DFT results

[HSE06] LiNi₃AlO₅ [Cm]: unit cell volume (20 atoms) = 172.8 Å³
[r2SCAN] BaCu₂PAs [P4mm]: unit cell volume = 119.1 Å³, number of formula units Z = 1
[PET-MAD-S 1.6+D3(BJ) (machine-learned potential)] Mg₃S₂Se [P3m1]: unit cell volume = 281.9 Å³, number of atoms in the cell = 12
[vdW-DF-cx] CaAuMnSi₂ [I4̄m2]: unit cell volume (Z = 2) = 178.2 Å³
[r2SCAN] Ca₂Cu₃AlSn₄ [P4̄m2]: unit cell volume (10 atoms) = 215.2 Å³
[r2SCAN] CrV₃Se₆ [P1̄]: unit cell volume (Z = 1) = 204.4 Å³
[LDA] In3S4 [P-43m]: unit cell volume (7 atoms) = 181.1 Å³
[r2SCAN+U] Cr₂P₄O₁₃ [P2₁/c]: unit cell volume = 906.7 Å³, number of atoms in the cell = 76, volume per atom = 11.93 Å³
[SevenNet-0 (machine-learned potential)] Au₃In [Pm3̄m]: unit cell volume = 76.21 Å³, number of atoms in the cell = 4, volume per atom = 19.05 Å³
[PET-OMat-S (machine-learned potential)] Ta₂ZrN₃ [Ima2]: unit cell volume = 289.7 Å³, number of formula units Z = 4
[r2SCAN] Y3CuSe6 [P-1]: unit cell volume (Z = 1) = 253.0 Å³
[SG4] MoAlSb [I4mm]: unit cell volume (6 atoms) = 100.8 Å³
[r2SCAN] Cd2CrOsO6 [R3]: unit cell volume (hexagonal axes) = 360.9 Å³, number of formula units Z = 3
[MACE-MPA-0 (machine-learned potential)] Al₄PAs₂Sb [I4̄2m]: unit cell volume = 382.8 Å³, number of formula units Z = 2
[r2SCAN] AcCo₂Si₂ [P2₁/c]: unit cell volume = 348.6 Å³, number of formula units Z = 4
[HISS] ZnPd₂In [Fm3̄m]: unit cell volume (Z = 4) = 252.4 Å³